Calculated properties

BaCuTeO6 in P312 | r²SCAN (remark: without LO-TO splitting) | top optical phonon 684 cm-1
Ti3Te in I-4 | r²SCAN | states at the Fermi level 0.70 per eV per atom
ThCr2Si2-type SrCo2Si2, -0.5% biaxial strain in the (001) plane | HSE | density of states within about 0.2 eV of the Fermi level 0.199 states/eV per atom | energy relative to the unstrained cell 0.630 meV/atom | mean in-plane stress, positive in tension -1.133 GPa
GaAl2As3 in I-4m2, at 1 GPa | r²SCAN (remark: without LO-TO splitting) | top optical phonon 399 cm-1